At the optPBE-vdW level, CHgN2 (space group No. 14) shows a volume of the conventional unit cell (Z = 4) of 259.9 Å³ and a volume per atom of 16.25 Å³.

At the PET-OMat-S (machine-learned potential) level, Co4Cu2Ni (space group No. 166) shows a volume of the conventional unit cell (hexagonal axes) of 232.7 Å³, a number of atoms in the cell of 21 and a volume per atom of 11.08 Å³.

According to DFT (LDA), zinc-blende GaAs (space group F-43m) has a volume of the conventional unit cell (8 atoms) of 177.7 Å³.

According to DFT-r2SCAN, Ni3P4Sc2 (space group No. 115) has a volume of the conventional unit cell (9 atoms) of 125.0 Å³.